Simulation summary

When Pd3Sn2Y in P63/mmc is calculated with DFT-r2SCAN, the reflectivity at 450 nm is 43 %, the reflectivity at 550 nm is 50 %, the reflectivity at 633 nm is 54 % and the reflectivity at 650 nm is 55 %.
We ran r2SCAN with spin–orbit coupling on Sc3MgCo in P21/m and found that its spin-only saturation magnetization μ₀M_s is 0.14 T.
When Co3Pt on top of amorphous SiO2 is calculated with r2SCAN with HSE06 band edges (remark: a learned potential made the glass; doubtful), the EF − Ev at the interface is 4.73 eV.
When AgInGa2 in P21/m is calculated with DFT-r2SCAN, the volume-specific absorption cross-section σ_abs/V of a small sphere in H₂O (400–700 nm) is 7.9 μm²/μm³ and the volume-specific absorption cross-section σ_abs/V of a small sphere in H₂O (700–1350 nm) is 2.5 μm²/μm³.